Mg3TeO6 [R-3], Mg vacancy / HSE / transition level ε(-1/-2) measured from the VBM: 1.75 eV / transition level ε(-1/-2) measured down from the CBM: 3.35 eV